r2SCAN gives Sr2AlSn3 [R3m] a logarithmic moment ω_log of the Eliashberg spectral function at the r2SCAN level of 12.2 meV and a twice the first moment of the Eliashberg function α²F(ω) in r2SCAN of 79 meV².
r2SCAN predicts that Pd3Bi5Te [P3m1] has a logarithmic moment ω_log of the Eliashberg spectral function at the r2SCAN level of 8.3 meV, a clean-limit London penetration depth (r2SCAN) of 44 nm, a ξ0 (clean limit, r2SCAN) of 2105 nm and a twice the first moment of the Eliashberg function α²F(ω) in r2SCAN of 43 meV².
r2SCAN gives Ti2NbWC4 [P2/m] a logarithmic moment ω_log of the Eliashberg spectral function at the r2SCAN level of 25.1 meV, a clean-limit London penetration depth (r2SCAN) of 50 nm, a ξ0 (clean limit, r2SCAN) of 35 nm, a Fermi-surface variation of the superconducting energy gap Δ calculated with r2SCAN of 40 %, a twice the first moment of the Eliashberg function α²F(ω) in r2SCAN of 1449 meV² and a clean-limit depairing current density of 116 MA/cm².
r2SCAN gives Sc2AsSe [R-3m] a logarithmic moment ω_log of the Eliashberg spectral function at the r2SCAN level of 21.4 meV and a twice the first moment of the Eliashberg function α²F(ω) in r2SCAN of 152 meV².